1. LaCuOSe (space group P4/nmm): DFT (PBEsol) cell volume (8 atoms) 139.4 Å³